DFT results

Q: What does DFT (r2SCAN) give for Ir12FeCr3 (space group #123)?
A: The computed band gap with SOC is 0.00 eV.